Calculated properties

CuIn2 (P4/mmm, No. 123) was studied in DFT-PBEsol, where its conventional cell volume equals 62.17 Å³ and its number of atoms in the cell equals 3. Within r2SCANh, ordered Mg2W0.875Mo0.125O5 (Fmm2, No. 42) is found to have a unit-cell volume (256 atoms) of 3036 Å³ and a volume per atom of 11.86 Å³. R8 Ge was studied in DFT-PBE, where its cell volume V (hexagonal axes) equals 519.3 Å³ and its number of atoms in the cell equals 24. MgPbF4 (Pmn21, No. 31) was studied in DFT (LDA), where its volume of the unit cell (12 atoms) equals 147.6 Å³ and its volume per atom equals 12.30 Å³. Within DFT-PBEsol, Ta3Fe5 (R32) is found to have a unit cell volume (hexagonal axes) of 315.4 Å³, a number of atoms in the cell of 24 and a volume per atom of 13.14 Å³. Within r2SCAN+D3(BJ), GaB7N8 (Imm2, No. 44) is found to have a unit-cell volume (Z = 2) of 311.4 Å³. ordered TiTa0.5Nb0.5C2 (I-4m2, No. 119) was studied in DFT-PBEsol, where its unit-cell volume (16 atoms) equals 167.4 Å³ and its volume per atom equals 10.46 Å³. Pd3Au2Al (Cmmm, No. 65) was studied in DFT-PBEsol, where its unit cell volume (Z = 4) equals 364.3 Å³.